Simulation summary

According to r2SCAN, BaBi$_3$O$_4$SeI in P4/nmm, no. 129 has a magnetic moment of 0.00 μB/formula unit. At the r2SCAN level, Ba$_8$Zn$_9$Al$_2$Si$_{35}$ in R3, no. 146 shows a net moment of 0.00 μB/formula unit. According to r2SCAN, Cu(NH$_3$)Cl in I2$_1$3, no. 199 has a net magnetic moment of 0.00 μB/formula unit. At the HSE06 level, Ba$_3$SrNi$_2$O$_8$ in Amm2, no. 38 shows a magnetic moment of 0.21 μB per formula unit. According to PBE, MnV2O4 in Fd-3m has a net magnetic moment of 1.00 μB per formula unit. At the HSEsol level, Rb$_2$LiAs$_7$ in Cm, no. 8 shows a total spin moment of 0.00 μB/formula unit. At the r²SCAN+rVV10 level, Se$_{33}$S$_4$ in C2, no. 5 shows a magnetic moment per formula unit of 0.00 μB. At the r2SCAN level, PbHgF$_6$ in R-3, no. 148 shows a net moment per formula unit of 0.00 μB. According to r2SCAN, Mn3AlB6O15 in R3 (remark: another spin order may be lower) has a magnetic moment of 12.0 μB/formula unit. At the HSE06 level, Be2Si9S20 in P-42m shows a magnetic moment per formula unit of 0.00 μB. At the r2SCAN level, Cu2 Pr1 Si2 in I4/mmm (remark: 4f moments left out) shows a net magnetic moment of 0.00 μB/formula unit. At the r2SCAN level, Sc$_{10}$In$_3$Sb$_3$ in P-62m, no. 189 (remark: the magnetic order is undecided) shows a magnetic moment of 1.22 μB/formula unit. At the HSE06 level, Fe$_4$Pt$_5$Ni in P4/mmm, no. 123 (remark: doubtful: the cells may be in different spin or electronic states, so their differences needn't come from the stated change) shows a net magnetic moment of 15.98 μB per formula unit. At the r²SCAN+D4 level, platinum dioxide in R-3m, no. 166 shows a net magnetic moment of 0.00 μB/formula unit. At the HSE03 level, NbTiO$_4$ in I-4m2, no. 119 shows a magnetic moment of 0.92 μB/formula unit. At the r2SCAN level, CsTlHfO$_3$ in Cmcm, no. 63 shows a net moment per formula unit of 0.00 μB.